{"compound": "24R-SiC", "space_group": "R3m", "system": "Ti on Si's site, site 3a at 0 0 0.29, in the growth that favours it most", "method": "r2SCAN with HSE06 band edges", "formation energy with Fermi level at valence band top (charge 0) [eV]": 2.43}
{"compound": "Sr2RhTaO6", "space_group": "I4/m", "system": "Rh on Ta's site, in the growth that favours it most", "method": "r2SCAN with HSE06 band edges", "remark": "further charges may be stable", "formation energy with Fermi level at valence band top (charge -2) [eV]": 3.06}